[r2SCAN meta-GGA] Hf2Ni3Si4 in Cmce: cell volume per atom = 13 A^3/atom
[DFT-LDA] NaCl in P63/mmc: theoretical bandgap energy = 4.6 eV [experimental value: NaCl (NaCl structure, Fm-3m): band gap = 8.6 eV]
[HSE06 hybrid DFT] Bi4O5Se in P2/c: theoretical bandgap energy = 1.5 eV
[a learned potential, which relaxed it where DFT didn't] K2Nb2P2H in I4/mmm: relaxed volume (MLIP only) = 19.87 A^3/atom, formation energy E_f from a purely MLIP-based relaxation = -0.483 eV per atom, energy above hull (E_hull) from relaxation with only a machine learning interatomic potential = 227 meV atom⁻¹
[r2SCAN meta-GGA] Ti2AlN in P63/mmc, -3% equibiaxial strain in (0001): theoretical bandgap energy = 0.0 eV [experimental value: unstrained Ti2AlN (MAX phase, P63/mmc): band gap = 0 eV (a metal, no gap)]
[optB86b-vdW] rhombohedral BiI3(0001) slab: surface energy per unit area = 0.1 J/m²
[DFT (PBEsol)] Na2LiGa3S3Se3(10-10) slab in P31m, film thickness 11.1 Å (remark: doubtful: the cells may differ in a second way, such as a distortion that only some of them made, so their differences needn't come from the stated change): conduction band minimum below the vacuum level = 4.0 eV
[r²SCAN+rVV10] gamma-CuI in F-43m, (100) surface: E_vac − E_CBM (semilocal DFT) = 3.48 eV, surface IE (semilocal DFT) = 5.18 eV [experimental value: CuI (F-43m): surface electron affinity = 3 eV, surface ionisation energy = 6 eV (photoemission threshold)]